Simulation summary

Task: estimate the LDA result for Rb2NaLiTe2 (P-4m2).
Answer: unit cell volume 193.0 Å³ and number of atoms in the cell 6